First-principles data

PET-MAD-S 1.6 (machine-learned potential) gives InGa2BN4 in P3m1, No. 156 a unit cell volume of 88.31 Å³, a number of formula units Z of 1 and a volume per atom of 11.04 Å³.
PBE gives intermetallic SrLa2Ir3Sn3 in Amm2, No. 38 a unit cell volume (Z = 2) of 423.5 Å³.
PBE+U predicts that K4CoGe2O7 in P-1, No. 2 has a unit-cell volume of 265.4 Å³ and a number of atoms in the cell of 14.
r2SCAN+U predicts that Li3FeSiO5 in Pna21 has a conventional cell volume (40 atoms) of 411.2 Å³.
HSE06+D3 predicts that Sr3Pb5TeBr14 in Cm, No. 8 has a cell volume (46 atoms) of 1385 Å³.
r2SCAN gives alpha-ScO(OH) a unit-cell volume of 158.2 Å³ and a number of formula units Z of 4.
GAM predicts that Ti2MoPt in P4/mmm has a cell volume of 63.31 Å³ and a number of atoms in the cell of 4.
PBE predicts that Ag has a cell volume V of 71.18 Å³, a number of atoms in the cell of 4 and a volume per atom of 17.79 Å³.
r2SCAN predicts that the lanthanum zinc silicide LaZnSi in I4_1md, No. 109 has a unit cell volume (Z = 4) of 269.9 Å³ and a volume per atom of 22.49 Å³.
HSE06 predicts that intermetallic BaCaMg in P4/nmm, No. 129 has a unit-cell volume (Z = 2) of 258.4 Å³ and a volume per atom of 43.07 Å³.
r2SCAN+rVV10 predicts that C16H20N8O8Zn in P-1 has a cell volume V of 491.8 Å³ and a number of atoms in the cell of 53.
r2SCAN gives the strontium selenide SrSe2 in C2/m, No. 12 a volume of the conventional unit cell (Z = 2) of 169.2 Å³ and a volume per atom of 28.20 Å³.